Calculations on BaFe3Ge2 (P6_3/mmc) with r2SCAN yield a V/N of 19 Å³/atom. With HSE06, we obtain for CdZn5Se3S3 (Pmm2) a V/N of 22 Å³/atom. With GFN1-xTB (tight binding), we obtain for In2Al2NAs3 (P-4m2) a V/N of 21 Å³/atom. Calculations on Sr2MgAg3As4 (P-4m2) with r2SCAN yield a V/N of 23 Å³/atom.